[r2SCAN+SOC] SnZn₃S₂Se₂ (#65): unit-cell volume (16 atoms) = 311.2 Å³, volume per atom = 19.45 Å³
[r²SCAN] perovskite MoCaO₃: unit-cell volume = 236.8 Å³, number of atoms in the cell = 20
[r2SCAN-L] Cu₃Pt (#69): unit-cell volume = 205.3 Å³, number of formula units Z = 4
[HSE06] CdBe₃S₄ (#215): unit-cell volume = 134.7 Å³, number of atoms in the cell = 8
[r²SCAN] NaBiSiS4 (P4/nnc): unit-cell volume (28 atoms) = 765.5 Å³
[BEEF-vdW] Li3As (P63/mmc): unit-cell volume (8 atoms) = 127.2 Å³
[GGA-PBEsol] SnAgY (#186): unit-cell volume (6 atoms) = 137.5 Å³
[PET-MAD-S 1.6 (machine-learned potential)] Fr2TlAlF6 (Fm-3m): unit-cell volume = 775.5 Å³, number of formula units Z = 4, volume per atom = 19.39 Å³
[r2SCAN+rVV10] C₁₀H₈HgI₂N₂S₂ (#15): unit-cell volume = 1533 Å³, number of atoms in the cell = 100
[r2SCANh] W₆ZnO₁₂ (#148): unit-cell volume (hexagonal axes, 57 atoms) = 678.3 Å³
[PET-MAD-S 1.6 (machine-learned potential)] YB₂C₂ (#127): unit-cell volume (10 atoms) = 103.9 Å³, volume per atom = 10.39 Å³
[r²SCAN] Rh₂Mg₂LiSb (#38): unit-cell volume (Z = 2) = 195.5 Å³
[r²SCAN] HfTi2Cr2N5 (R3m): unit-cell volume (hexagonal axes) = 290.8 Å³, number of formula units Z = 3
[r2SCAN+U] Ce₂Cl₅F₂ (#65): unit-cell volume = 539.1 Å³, number of formula units Z = 2, volume per atom = 29.95 Å³
[GGA-PBE] AlCuNb (#63): unit-cell volume (Z = 8) = 354.2 Å³, volume per atom = 14.76 Å³
[r2SCAN+rVV10] C2H9N5Cl2 (P21/c): unit-cell volume (Z = 4) = 688.3 Å³, volume per atom = 9.560 Å³
[PET-OMat-S+D3(BJ) (machine-learned potential)] SnSi3C4 (P-43m): unit-cell volume = 92.26 Å³, number of formula units Z = 1
[r²SCAN] BeKCsH₄ (#63): unit-cell volume = 520.5 Å³, number of formula units Z = 4, volume per atom = 18.59 Å³
[r²SCAN] Ag₂SrSiS₄ (#23): unit-cell volume (16 atoms) = 352.0 Å³
[r²SCAN] CaNa₄H₆ (#63): unit-cell volume = 600.2 Å³, number of atoms in the cell = 44
[LDA] CsNO (Amm2): unit-cell volume (6 atoms) = 114.3 Å³
[r²SCAN] Er₂P₃N₇ (#113): unit-cell volume = 266.6 Å³, number of formula units Z = 2
[r²SCAN] Li3Sc(BO3)2 (P21/c): unit-cell volume (Z = 2) = 229.9 Å³
[r²SCAN] Mg4Rh3PtGa (Amm2): unit-cell volume (36 atoms) = 546.8 Å³, volume per atom = 15.19 Å³
[r2SCAN+rVV10] IrSBr (R-3): unit-cell volume (hexagonal axes, 54 atoms) = 1075 Å³
[r²SCAN] AlThLa₂ (#63): unit-cell volume (16 atoms) = 481.0 Å³, volume per atom = 30.06 Å³
[LDA] silicon disulfide (#154): unit-cell volume = 182.2 Å³, number of formula units Z = 3
[r²SCAN] HgAsSb (#156): unit-cell volume (3 atoms) = 81.36 Å³
[GGA-PBEsol] BiSb₃W₂O₁₂ (#8): unit-cell volume = 491.9 Å³, number of atoms in the cell = 36
[r2SCAN+rVV10] Hg₂Cd₄Se₄TeS (#8): unit-cell volume = 694.2 Å³, number of formula units Z = 2
[r²SCAN] La₂NICl₂ (#46): unit-cell volume = 657.8 Å³, number of atoms in the cell = 24
[optB86b-vdW] theta-tantalum nitride (#187): unit-cell volume = 21.65 Å³, number of atoms in the cell = 2, volume per atom = 10.82 Å³